| Crystal | Symmetry | System | Theory | Remark | Calculated bandgap [eV] | experiment |
|---|---|---|---|---|---|---|
| Nb2Sn2S7Se | P3m1 | at 1 GPa | r²SCAN+rVV10 | - | 0.00 | - |
| Sr₂ZnAsN | #123 | - | HSE06 | - | 0.00 | - |
| K₂Bi₂PaS₆ | #12 | - | HSE06 | - | 2.05 | - |
| Mo3WSe8 | P-6m2 | - | r²SCAN+rVV10 | - | 1.01 | - |
| LuScO₃ | #185 | - | GW (G0W0 from r²SCAN) | - | 5.63 | - |
| CaHgF₅ | #15 | - | HSE06 | - | 1.34 | - |
| (010)-oriented Ta₂W₄Mo surface | #8 | film thickness 11.2 Å | MGGAC | - | 0.00 | - |
| Co₂FeS₄ | #91 | - | HSE06 | - | 0.77 | - |
| YbCN3H3 | P63/m | - | HSE06 | - | 1.59 | - |
| CTe₂ | #136 | pressurized to 1.5 GPa | B3PW91 | - | 1.29 | - |
| MoN2 | P63/mmc | - | HSE06 | - | 1.60 | - |
| VBr₂Cl | #40 | in the TiBr₂Cl lattice | HSE06 | doubtful | 1.59 | - |
| Hf₃ZrCl₈ | #160 | - | r²SCAN+D3(BJ) | - | 1.03 | - |
| Nb2VIn | P4/mmm | - | r2SCAN | - | 0.00 | - |
| MgAlO(PO₄) | #14 | - | HSE06 | - | 7.03 | - |
| marcasite RuP₂ | - | - | HSE06 | - | 1.05 | optical gap 0.8 eV (single crystal, 298 K, contains 0.85 wt% Sn from flux, optical absorption edge) |
| Ba4Hf3SnO12 | P4/mmm | - | M06-2X | - | 8.33 | - |
| Li₃PSe₃S | #8 | - | evGW@r²SCAN | - | 4.30 | - |
| monoclinic WO₂ | #14 | - | r²SCAN+D3 | - | 0.00 | - |
| CuCdAlS₃ | #8 | - | HSE06 with spin-orbit coupling | - | 1.93 | - |
| K2NiF4-type Ca2SiO4 | I4/mmm | - | HSE06 | - | 6.14 | - |
| TiCuAl₂ | #166 | - | HSE06 | - | 0.00 | - |
| LiCeGe₂ | #62 | - | r2SCAN | - | 0.00 | - |
| NaUO₂F₂ | #14 | - | HSE06 | - | 3.93 | - |
| Na3NpO4(O2) | P21/c | - | HSE06 | - | 2.54 | - |
| Hf₂ZrN₄ | #63 | - | HSE06 | - | 0.75 | - |
| Y2HfS5 | Cmcm | - | r²SCAN+rVV10 | - | 2.14 | - |
| Pb2FeOsO6 | Imma | - | HSE06 | - | 0.00 | - |
| Sb₂SSeI₂ | #6 | freestanding sheet, 1 ML | HISS+SOC | - | 1.81 | - |
| RbTlO₂ | #166 | - | WC | - | 0.87 | - |
| BiBr₂F | #71 | - | HSE06 | - | 3.47 | - |
| Nb₃CrC₄ | #221 | (001) biaxial strain, ε = -2% | r2SCAN | - | 0.00 | - |